Calculated properties

| Formula | Symmetry | Functional | Result |
|---|---|---|---|
| Am2Pd2Zn | Immm, #71 | r2SCAN meta-GGA | partial DOS of Am 6d states at E_F per eV and Am atom 0.56; partial DOS of Am 5f states at E_F per eV and Am atom 0.51; partial DOS of Pd 4d states at E_F per eV and Pd atom 0.17; partial DOS of Zn 3d states at E_F per eV and Zn atom 0.007 |
| V5W4Pd | P4/mmm, #123 | r2SCAN meta-GGA | partial DOS of V 3d states at E_F per eV and V atom 0.92; partial DOS of W 5d states at E_F per eV and W atom 0.44; partial DOS of Pd 4d states at E_F per eV and Pd atom 0.44 |
| La2RhIr3 | R-3m, #166 | r2SCAN meta-GGA | partial DOS of La 5d states at E_F per eV and La atom 0.17; partial DOS of La 4f states at E_F per eV and La atom 0.027; partial DOS of Rh 4d states at E_F per eV and Rh atom 0.31; partial DOS of Ir 5d states at E_F per eV and Ir atom 0.44 |
| RhCuGa4 | I41/amd | r2SCAN meta-GGA | partial DOS of Rh 4d states at E_F per eV and Rh atom 0.53; partial DOS of Cu 3d states at E_F per eV and Cu atom 0.084; partial DOS of Ga 4s states at E_F per eV and Ga atom 0.063; partial DOS of Ga 4p states at E_F per eV and Ga atom 0.33 |
| HfIrPdGa | I-4m2, #119 | r2SCAN meta-GGA | partial DOS of Hf 5d states at E_F per eV and Hf atom 0.20; partial DOS of Ir 5d states at E_F per eV and Ir atom 0.12; partial DOS of Pd 4d states at E_F per eV and Pd atom 0.12; partial DOS of Ga 4s states at E_F per eV and Ga atom 0.009; partial DOS of Ga 4p states at E_F per eV and Ga atom 0.10 |
| LaPd2BiSb | P4/nmm, #129 | r2SCAN meta-GGA | partial DOS of La 5d states at E_F per eV and La atom 0.61; partial DOS of La 4f states at E_F per eV and La atom 0.12; partial DOS of Pd 4d states at E_F per eV and Pd atom 0.30; partial DOS of Bi 6s states at E_F per eV and Bi atom 0.066; partial DOS of Bi 6p states at E_F per eV and Bi atom 0.42; partial DOS of Sb 5s states at E_F per eV and Sb atom 0.023 |
| LaAg6Sn6 | Immm, #71 | r2SCAN meta-GGA | partial DOS of La 5d states at E_F per eV and La atom 0.56; partial DOS of La 4f states at E_F per eV and La atom 0.15; partial DOS of Ag 4d states at E_F per eV and Ag atom 0.053; partial DOS of Sn 5s states at E_F per eV and Sn atom 0.085; partial DOS of Sn 5p states at E_F per eV and Sn atom 0.37 |
| In3Sn2Bi2 | Immm, #71 | r2SCAN+rVV10 | partial DOS of In 5s states at E_F per eV and In atom 0.14; partial DOS of In 5p states at E_F per eV and In atom 0.35; partial DOS of Sn 5s states at E_F per eV and Sn atom 0.10; partial DOS of Sn 5p states at E_F per eV and Sn atom 0.46; partial DOS of Bi 6s states at E_F per eV and Bi atom 0.044; partial DOS of Bi 6p states at E_F per eV and Bi atom 0.47 |
| TaNb3Mn8 | P1, #1 | r2SCAN meta-GGA | partial DOS of Ta 5d states at E_F per eV and Ta atom 0.76; partial DOS of Nb 4d states at E_F per eV and Nb atom 0.86; partial DOS of Mn 3d states at E_F per eV and Mn atom 0.64 |
| NiRuAl2 | P4/mmm, #123 | r2SCAN meta-GGA | partial DOS of Ni 3d states at E_F per eV and Ni atom 0.35; partial DOS of Ru 4d states at E_F per eV and Ru atom 0.51; partial DOS of Al 3p states at E_F per eV and Al atom 0.16 |
| Ca4Te3 | R-3m, #166 | r2SCAN+rVV10 | partial DOS of Ca 3d states at E_F per eV and Ca atom 0.17; partial DOS of Te 5s states at E_F per eV and Te atom 0.001; partial DOS of Te 5p states at E_F per eV and Te atom 0.007 |
| Ta2Pd9Zn | P4/mmm | r2SCAN meta-GGA | partial DOS of Ta 5d states at E_F per eV and Ta atom 0.51; partial DOS of Pd 4d states at E_F per eV and Pd atom 0.062; partial DOS of Zn 3d states at E_F per eV and Zn atom 0.001 |
| Y4Au3Ge | Pmm2, #25 | r2SCAN meta-GGA | partial DOS of Y 4d states at E_F per eV and Y atom 0.72; partial DOS of Au 5d states at E_F per eV and Au atom 0.044; partial DOS of Ge 4s states at E_F per eV and Ge atom 0.006; partial DOS of Ge 4p states at E_F per eV and Ge atom 0.27 |
| Eu3Rh8B6 | Fmmm | r2SCAN meta-GGA | partial DOS of Eu 5d states at E_F per eV and Eu atom 0.21; partial DOS of Eu 4f states at E_F per eV and Eu atom 1.51; partial DOS of Rh 4d states at E_F per eV and Rh atom 0.29; partial DOS of B 2p states at E_F per eV and B atom 0.17 |
| BaSr2Cd4 | Immm, #71 | r2SCAN meta-GGA | partial DOS of Ba 5d states at E_F per eV and Ba atom 1.42; partial DOS of Sr 4d states at E_F per eV and Sr atom 1.00; partial DOS of Cd 4d states at E_F per eV and Cd atom 0.005 |
| V4W3Mo4 | I4/mmm, #139 | r2SCAN meta-GGA | partial DOS of V 3d states at E_F per eV and V atom 0.63; partial DOS of W 5d states at E_F per eV and W atom 0.27; partial DOS of Mo 4d states at E_F per eV and Mo atom 0.41 |